r2SCAN with spin–orbit coupling run on Zn(HSO4)2 (P2_1/c), electron carriers finished: absolute Seebeck coefficient S(T = 900 K) at doping level N = 1e+18 cm⁻³ = -561 uV/K, absolute Seebeck coefficient S(T = 900 K) at doping level N = 1e+19 cm⁻³ = -364 uV/K, absolute Seebeck coefficient S(T = 900 K) at doping level N = 1e+20 cm⁻³ = -178 uV/K
HSE06 with spin–orbit coupling run on ordered CaTe0.8Se0.2 (Immm), p-type conduction finished: absolute Seebeck coefficient S(T = 900 K) at doping level N = 1e+18 cm⁻³ = 584 uV/K, absolute Seebeck coefficient S(T = 900 K) at doping level N = 1e+19 cm⁻³ = 387 uV/K, absolute Seebeck coefficient S(T = 900 K) at doping level N = 1e+20 cm⁻³ = 204 uV/K, absolute Seebeck coefficient S(T = 900 K) at doping level N = 1e+21 cm⁻³ = 63 uV/K
r2SCAN with spin–orbit coupling run on Ag3WO3F3 (R3), p-type conduction finished: absolute Seebeck coefficient S(T = 900 K) at doping level N = 1e+18 cm⁻³ = 814 uV/K, absolute Seebeck coefficient S(T = 900 K) at doping level N = 1e+19 cm⁻³ = 616 uV/K, absolute Seebeck coefficient S(T = 900 K) at doping level N = 1e+20 cm⁻³ = 418 uV/K, absolute Seebeck coefficient S(T = 900 K) at doping level N = 1e+21 cm⁻³ = 218 uV/K
HSE06 with spin–orbit coupling run on AgGe2BO6 (C2/c), p-type conduction (remark: The holes are so heavy that they may hop rather than move in bands, which the calculation assumes) finished: absolute Seebeck coefficient S(T = 900 K) at doping level N = 1e+18 cm⁻³ = 850 uV/K, absolute Seebeck coefficient S(T = 900 K) at doping level N = 1e+19 cm⁻³ = 651 uV/K, absolute Seebeck coefficient S(T = 900 K) at doping level N = 1e+20 cm⁻³ = 453 uV/K, absolute Seebeck coefficient S(T = 900 K) at doping level N = 1e+21 cm⁻³ = 251 uV/K
r2SCAN with spin–orbit coupling run on PtSeO3 (P21/m), holes finished: absolute Seebeck coefficient S(T = 900 K) at doping level N = 1e+18 cm⁻³ = 814 uV/K, absolute Seebeck coefficient S(T = 900 K) at doping level N = 1e+19 cm⁻³ = 615 uV/K, absolute Seebeck coefficient S(T = 900 K) at doping level N = 1e+20 cm⁻³ = 417 uV/K, absolute Seebeck coefficient S(T = 900 K) at doping level N = 1e+21 cm⁻³ = 221 uV/K
r2SCAN with spin–orbit coupling run on Cu3Ta7O19 (P6_3/m), p-type conduction (remark: The undoped crystal's own electrons and holes change the coefficient by 10 μV/K or more up to 10¹⁸ per cm³ at 900 K, and the second set's often at heavier doping and lower temperature too. Those values hang on the gap, and on giving electrons and holes the same relaxation time. r2SCAN usually makes a gap too narrow. In the DFT code and without spin-orbit coupling, HSE06 gives these bands a gap of 2.45 eV) finished: absolute Seebeck coefficient S(T = 900 K) at doping level N = 1e+18 cm⁻³ = 645 uV/K, absolute Seebeck coefficient S(T = 900 K) at doping level N = 1e+19 cm⁻³ = 602 uV/K, absolute Seebeck coefficient S(T = 900 K) at doping level N = 1e+20 cm⁻³ = 405 uV/K, absolute Seebeck coefficient S(T = 900 K) at doping level N = 1e+21 cm⁻³ = 206 uV/K
r2SCAN with spin–orbit coupling run on CaLa2Te4 (I-42d), electrons finished: absolute Seebeck coefficient S(T = 900 K) at doping level N = 1e+18 cm⁻³ = -708 uV/K, absolute Seebeck coefficient S(T = 900 K) at doping level N = 1e+19 cm⁻³ = -515 uV/K, absolute Seebeck coefficient S(T = 900 K) at doping level N = 1e+20 cm⁻³ = -325 uV/K, absolute Seebeck coefficient S(T = 900 K) at doping level N = 1e+21 cm⁻³ = -156 uV/K
HSE06 with spin–orbit coupling run on AuScSnTe3 (P21/m), electrons finished: absolute Seebeck coefficient S(T = 900 K) at doping level N = 1e+18 cm⁻³ = 50 uV/K, absolute Seebeck coefficient S(T = 900 K) at doping level N = 1e+19 cm⁻³ = -230 uV/K, absolute Seebeck coefficient S(T = 900 K) at doping level N = 1e+20 cm⁻³ = -284 uV/K, absolute Seebeck coefficient S(T = 900 K) at doping level N = 1e+21 cm⁻³ = -118 uV/K